Simulation summary

Within RPBE, the (121) face of Ti₄Ga₅Sn (P4/m) is found to have an adsorption energy of OH by RPBE of -1.15 eV, an adsorption energy of Cl by RPBE of -1.57 eV and an adsorption energy of Cl less that of OH by RPBE of -0.416 eV.
The (010) surface of PdRuO4 (Cmmm) was studied in RPBE, where its adsorption energy of OH by RPBE equals 1.17 eV.